Computed values

## Fe9ZrY2 [R-3m, rhombohedral]
DFT-r2SCAN results
worst-axis ρ0λ: 26.8 ×10⁻¹⁶ Ω m²
spin polarization of the current: 38 %

## NiAl(110) on BaF2(110) (fluorite structure)
r2SCAN+rVV10 results
interfacial spacing d: 2.13 Å

## Hf3NiGe3 [C2/m]
DFT-r2SCAN results
total DOS at the Fermi energy calculated with SOC: 0.43 per eV per atom

## RbCdZrF7 [Cmcm], electrons
HSE06 + spin-orbit coupling results
600 K Seebeck coefficient when doped to 1e+18 carriers per cubic centimeter: -518 μV K⁻¹
600 K Seebeck coefficient when doped to 1e+19 carriers per cubic centimeter: -322 μV K⁻¹
600 K Seebeck coefficient when doped to 1e+20 carriers per cubic centimeter: -143 μV K⁻¹